First-principles data

1. NbZn2 (#139): HSE06 N(E) within ~0.2 eV of EF 0.263 states/eV per atom, ⟨vF⟩ 7.742 10⁵ m/s, polycrystalline shear modulus in the Voigt-Reuss-Hill approximation 68.36 GPa, E_VRH 173.7 GPa, Poisson's ratio from the Hill-averaged bulk and shear moduli 0.270, vL (polycrystal) 5.199 km s⁻¹
2. Ba2LaSnS5 (Cmc21), electrons: HSE06 with spin–orbit coupling Seebeck coefficient (1e+18 cm⁻³ doping, 600 K) 3 uV/K, Seebeck coefficient (1e+19 cm⁻³ doping, 600 K) 3 uV/K, Seebeck coefficient (1e+20 cm⁻³ doping, 600 K) 3 uV/K, Seebeck coefficient (1e+21 cm⁻³ doping, 600 K) 1 uV/K
3. BNbO4 (#216): r2SCAN+D3(BJ) lowest optical phonon frequency at Γ (imaginary shown as negative) -47.58 cm-1, orientationally averaged electronic relative permittivity εr,∞ 2.696, n∞ (orientational average) 1.642, signed birefringence (nε − nω) 0.000
4. PdAl2(100) slab (#225), terminated by half a plane of Pd over 2 Al: r²SCAN surface formation energy 1.64 J m⁻²